First-principles data

Fe4Pd5Au (space group P4/mmm) by r2SCAN => G-modulus 60.2 GPa, Young modulus 162 GPa, Poisson's ratio σ 0.35, ρ 11.1 g/cc, bulk modulus B 174 GPa, elastic anisotropy index Aᵁ 0.84
Rb3Ce2YS6 (space group C2/m) by r2SCAN+rVV10 shifted to the HSE06 gap => RI (long-wavelength limit) 1.99, ε_inf 3.98, n at 589 nm 2.05, long-wavelength Δn 0.084, Δn(589 nm) 0.099, Abbe number V_d 23
C15H19NO5 (space group P-1) by r2SCAN+rVV10 => average Bader volume of C 8.6 Å^3, average Bader volume of H 6.3 Å^3, average Bader volume of O 15.6 Å^3, average Bader volume of N 6.7 Å^3
lithium triflate (space group P2_1/c) by r2SCAN+rVV10 => electron occupation of the 2p subshell per fluorine atom 5.3, occupied F 2p band center relative to the valence band maximum -4.83 eV
B2 LuIr (space group Pm-3m) by revPBE => spin moment at the Ir site 0.00 μB
NiCoSe6 (space group P-1) by r2SCAN => V/N 19.8 Å3/atom
a-Si–Ge–Al–O (23.1 at.% Si, 7.5 at.% Ge, 3.4 at.% Al and 66.1 at.% O) by r2SCAN with HSE06's shift (remark: a learned potential made the glass) => theoretical optical band gap (Tauc) 5.418 eV, refractive index n at λ = 633 nm 1.528
Y0.65In0.35TaO4 (space group P2/c), random alloy by HSE06 => theoretical electronic band gap 5.52 eV
Sc2IrAgC (space group P4/mmm) by r2SCAN => optical absorption per unit volume of a small spherical particle in water between 400 and 700 nm 20 μm²/μm³, optical absorption per unit volume of a small spherical particle in water between 700 and 1350 nm 6.5 μm²/μm³
YAuGe (space group P6_3mc), (11-20) surface plane by RPBE => DFT-RPBE adsorption energy E_ads of H -0.20 eV, ΔE_CH3* (RPBE) 0.68 eV, relative adsorption energy E_ad(H) − E_ad(CH3) at the RPBE level -0.88 eV
Sr5Al10Si14O48 (space group P1) by r2SCAN shifted to the HSE06 gap => RI (long-wavelength limit) 1.55, ε_inf 2.40, n at 589 nm 1.56, long-wavelength Δn 0.010, Δn(589 nm) 0.010, Abbe number V_d 75
Y4GeSbTe2 (space group P2/m) by r2SCAN+rVV10 => bare Drude plasma energy 3.48 eV, smallest principal Drude plasma energy ħω_p 3.34 eV, lowest-energy plasmon 0.95 eV, width of the transparent region above the plasmon frequency 0.19 eV, absorptance averaged over the solar spectrum in the opaque limit 63 %, VLT (10 nm film) 40 %
K2CdPH (space group P21/m) by r2SCAN => electron effective mass along the b axis 0.17 m_0, effective mass m_n* for electrons 17° away from [101] 0.52 m_0, effective mass m_n* for electrons 11° away from [10−1] 2.1 m_0
Pt7InSi2 (space group I4/mmm), (118) surface plane by r2SCAN => surface formation energy 1.70 J/m²
δ-tungsten carbide, +2.4% [0001] uniaxial strain by PBEsol => electronic DOS in a window of about ±0.2 eV centered on the Fermi energy 0.135 states/eV per atom, E(ε) − E(0) 16.10 meV atom⁻¹, uniaxial stress σ (positive in tension) 20.67 GPa
Zr3V3Ir2 (space group Pmm2) by LDA => electronic DOS in a window of about ±0.2 eV centered on the Fermi energy 0.982 states/eV per atom